compound  symmetry  method  remark  result  observed
Sc6MgZr  P4/mmm  r2SCAN  -  mean Bader basin volume (Sc) 20.2 Å³; mean Bader basin volume (Mg) 28.7 Å³; mean Bader basin volume (Zr) 45.9 Å³  -
Be2SiO4  R-3  r2SCAN  -  mean Bader basin volume (Be) 1.4 Å³; mean Bader basin volume (Si) 2.7 Å³; mean Bader basin volume (O) 14.0 Å³  -
Ag2S  Cmcm  B1WC  -  calculated band gap 2.08 eV  Ag2S (low-temperature monoclinic, P21/c): band gap = 1.0 eV (298 K)
Li5Pt  P4/mmm  LDA  -  density of states within about 0.2 eV of the Fermi level 0.365 states/eV per atom  -
MnGa2  P4/mmm  r2SCAN  -  mean on site force constant (Mn) 186 N/m; mean on site force constant (Ga) 108 N/m  -
LaSiBO5  P3_121  r2SCAN shifted to the HSE06 gap  -  refractive index at 589 nm (across c) 1.74; refractive index at 589 nm (along c) 1.75  -
TiGe2 contact on InP(110)  -  r2SCAN  -  interface energy 0.73 J/m²  -
LaPd6P4  P-6m2  r2SCAN  -  interband ε2 (0.5 eV) 75; interband ε2 (0.75 eV) 52; interband ε2 (1 eV) 39; interband ε2 (1.25 eV) 24; interband ε2 (1.5 eV) 17; interband ε2 (2 eV) 11  -
Mn2IrB2  Cmmm  PET-OMat-S (machine-learned potential)  without LO-TO splitting  highest zone-center phonon 776 cm⁻¹  -
Co0.63Zr0.14Ta0.12Fe0.11 glass  -  r2SCAN  a learned potential made the glass; some cells are partly ordered; this method failed its lab check  vibrational thermal conductivity at 300 K 0.67 W/(m K)  -
MnInZrSe3  Cmcm  r2SCAN  -  mean Bader basin volume (Mn) 13.3 Å³; mean Bader basin volume (In) 27.3 Å³; mean Bader basin volume (Zr) 14.3 Å³; mean Bader basin volume (Se) 30.2 Å³  -
cubic BaSnO3  Pm-3m  r2SCAN + spin-orbit coupling  -  undoped conductivity over relaxation time (900 K) 0.00091 ×10¹⁸ per Ω m s  -